Simulation summary

As1 Ba1 Se2 (space group C2, monoclinic)
functional: r2SCAN and r2SCAN+rVV10
remark: signs depend on the cell's orientation
r41 Pockels coefficient: -2.14 pm/V
r22 Pockels coefficient: -1.78 pm/V
r61 Pockels coefficient: 1.47 pm/V
r52 Pockels coefficient: -1.41 pm/V
r43 Pockels coefficient: 1.15 pm/V
r32 Pockels coefficient: -0.90 pm/V

Ba2 Mo1 O5 (space group P1, triclinic)
functional: r²SCAN
remark: signs depend on the cell's orientation
r42 Pockels coefficient: -0.02 pm/V
r12 Pockels coefficient: -0.02 pm/V
r23 Pockels coefficient: -0.02 pm/V
r32 Pockels coefficient: -0.01 pm/V
r61 Pockels coefficient: 0.00 pm/V
r13 Pockels coefficient: 0.00 pm/V

B1 Cu1 O2 (space group I-42d, tetragonal)
functional: r²SCAN
remark: signs depend on the cell's orientation
r63 Pockels coefficient: 4.36 pm/V
r41 Pockels coefficient: 1.19 pm/V

Be1 Cd1 O2 (space group I-42d, tetragonal)
functional: r²SCAN
remark: signs depend on the cell's orientation
r63 Pockels coefficient: 2.02 pm/V
r41 Pockels coefficient: 2.02 pm/V

F2 O1 Te1 (space group P2_1, monoclinic)
functional: r²SCAN
remark: signs depend on the cell's orientation
r32 Pockels coefficient: 12.3 pm/V
r12 Pockels coefficient: 6.12 pm/V
r52 Pockels coefficient: -3.77 pm/V
r22 Pockels coefficient: 2.39 pm/V
r43 Pockels coefficient: 2.09 pm/V
r41 Pockels coefficient: -1.16 pm/V

Cu3 S2 Se2 Ta1 (space group Cmm2, orthorhombic)
functional: r²SCAN
remark: signs depend on the cell's orientation
r51 Pockels coefficient: -0.88 pm/V
r13 Pockels coefficient: -0.76 pm/V
r23 Pockels coefficient: 0.61 pm/V
r33 Pockels coefficient: 0.61 pm/V
r42 Pockels coefficient: 0.56 pm/V

cristobalite-type GeO2 (space group P4_12_12, tetragonal)
functional: r²SCAN
remark: signs depend on the cell's orientation
r41 Pockels coefficient: 0.28 pm/V

Ba2 S4 Sn1 (space group Ama2, orthorhombic)
functional: r2SCAN and r2SCAN+rVV10
remark: signs depend on the cell's orientation
r42 Pockels coefficient: 2.89 pm/V
r13 Pockels coefficient: -2.79 pm/V
r23 Pockels coefficient: 2.68 pm/V
r51 Pockels coefficient: -2.19 pm/V
r33 Pockels coefficient: 1.58 pm/V

behoite (Be(OH)2)
functional: r²SCAN
remark: signs depend on the cell's orientation
r63 Pockels coefficient: 0.65 pm/V
r41 Pockels coefficient: 0.54 pm/V
r52 Pockels coefficient: 0.50 pm/V